At the r2SCAN meta-GGA level, Co51Cr34B15 amorphous alloy (remark: a learned potential made the glass) shows a mass density ρm of 7.65 g/cm3.

At the r²SCAN+rVV10 level, a-Ge30Te22Se48 (remark: a learned potential made the glass) shows a mass density ρm of 4.60 g/cm3.

According to r2SCAN meta-GGA, NiPd2ZnAl2 [Pmc2_1] has a crystallographic density Dx of 8.12 g/cm3, a ΔE vs. competing phases of 37 meV atom⁻¹, an atomisation energy per atom of 4.28 eV atom⁻¹ and an electronic density of states at the Fermi level N(EF) of 0.34 per eV per atom.

At the r2SCAN meta-GGA level, RaIn4S7 [Pc] shows a crystallographic density Dx of 4.48 g/cm3, a ΔE vs. competing phases of 44 meV atom⁻¹ and an atomisation energy per atom of 3.68 eV atom⁻¹.

According to r2SCAN meta-GGA, Ti4GaGe3Sb3Te [P-4m2] has a crystallographic density Dx of 6.89 g/cm3, a ΔE vs. competing phases of 63 meV atom⁻¹, an atomisation energy per atom of 4.06 eV atom⁻¹ and an electronic density of states at the Fermi level N(EF) of 0.46 per eV per atom.

At the r²SCAN+rVV10 level, PuBr3·6H2O [P2/c] shows a crystallographic density Dx of 3.62 g/cm3. In the lab, PuBr3·6H2O (P2/c) shows a density of 3.47 g/cm³ (298 K, X-ray).

According to r2SCAN meta-GGA, ZrAuIn [P4_2/mmc] has a crystallographic density Dx of 9.523 g/cm3 and a nearest-neighbor distance averaged over all atoms of 2.838 Å.

According to r²SCAN+rVV10, K2CuP [Cmcm] has a crystallographic density Dx of 2.82 g/cm3, a ΔE vs. competing phases of -30 meV atom⁻¹ and an atomisation energy per atom of 2.81 eV atom⁻¹.

At the r2SCAN meta-GGA level, Y5Ge3C [C2/m] (no spin) shows a crystallographic density Dx of 5.42 g/cm3, an atomisation energy per atom of 5.29 eV atom⁻¹ and an electronic density of states at the Fermi level N(EF) of 0.456 per eV per atom.

At the r²SCAN+U level, Li10MnFe6(AsO4)(PO4)7 [P1] shows a crystallographic density Dx of 3.53 g/cm3 and a ΔE vs. competing phases of 22 meV atom⁻¹.

According to r2SCAN meta-GGA, Mn2FeRu [I4/mmm] has a crystallographic density Dx of 8.50 g/cm3, a ΔE vs. competing phases of 76 meV atom⁻¹, an atomisation energy per atom of 4.38 eV atom⁻¹ and an electronic density of states at the Fermi level N(EF) of 0.81 per eV per atom.

According to r2SCAN meta-GGA, CdS [P6_3mc] has a crystallographic density Dx of 4.72 g/cm3, a ΔE vs. competing phases of -414 meV atom⁻¹ and an atomisation energy per atom of 2.82 eV atom⁻¹. In experiments on CdS (hexagonal, P63mc), the density is 4.82 g/cm³ (298 K). In experiments on CdS (phase not stated), the cohesive energy is 128 kcal/mol.

At the r2SCAN meta-GGA level, B2 ZrIr (remark: elastically unstable) shows a crystallographic density Dx of 13.2 g/cm3.

According to r²SCAN+U, NiVO(AsO4) [C2/c] has a crystallographic density Dx of 4.70 g/cm3 and a ΔE vs. competing phases of 50 meV atom⁻¹.

At the optB86b-vdW level, Cu2HgSnSeS3 [Cm] shows a crystallographic density Dx of 5.78 g/cm3 and a ΔE vs. competing phases of 36 meV atom⁻¹.

At the r²SCAN+U level, SnMoO4 [C2/c] shows a crystallographic density Dx of 5.09 g/cm3 and a ΔE vs. competing phases of 250 meV atom⁻¹.

According to r2SCAN meta-GGA, Ta7Si [P2_1/m] has a crystallographic density Dx of 15.41 g/cm3, a ΔE vs. competing phases of 27 meV atom⁻¹, an atomisation energy per atom of 7.76 eV atom⁻¹ and an electronic density of states at the Fermi level N(EF) of 0.91 per eV per atom.

At the r²SCAN+rVV10 level, CuMgNiCoSe4 [Cmm2] shows a crystallographic density Dx of 5.55 g/cm3, a ΔE vs. competing phases of 150 meV atom⁻¹, an atomisation energy per atom of 3.80 eV atom⁻¹ and an electronic density of states at the Fermi level N(EF) of 0.49 per eV per atom.

At the r²SCAN+rVV10 level, amorphous Al64Sr27Si9 oxide (remark: a learned potential made the glass) shows a mass density ρm of 3.38 g/cm3.

At the r2SCAN meta-GGA level, Na3Li [Immm] shows a crystallographic density Dx of 0.94 g/cm3, a ΔE vs. competing phases of 30 meV atom⁻¹, an atomisation energy per atom of 1.17 eV atom⁻¹ and an electronic density of states at the Fermi level N(EF) of 0.47 per eV per atom.

According to r2SCAN meta-GGA, GeRuSiO6 [P4_2nm] has a crystallographic density Dx of 5.95 g/cm3, a ΔE vs. competing phases of 99 meV atom⁻¹ and an atomisation energy per atom of 5.46 eV atom⁻¹.

At the r²SCAN+rVV10 level, AcCdAsSe [Pmmn] shows a crystallographic density Dx of 7.15 g/cm3, a ΔE vs. competing phases of 20 meV atom⁻¹ and an atomisation energy per atom of 4.09 eV atom⁻¹.

At the r2SCAN meta-GGA level, LiSr2CuO4 [P4/mmm] shows a crystallographic density Dx of 4.908 g/cm3, a nearest-neighbor distance averaged over all atoms of 2.069 Å, a lattice parameter a of 5.532 Å, a lattice constant c of 3.424 Å and a mean bond length between the Cu site and its 4 nearest neighbours of 1.859 Å.

According to r2SCAN meta-GGA, Na2AgBiS4 [P4/n] (P-4 order with 33% unlike pairs) has a crystallographic density Dx of 4.402 g/cm3, a nearest-neighbor distance averaged over all atoms of 2.537 Å, a lattice parameter a of 6.986 Å and a lattice constant c of 7.591 Å.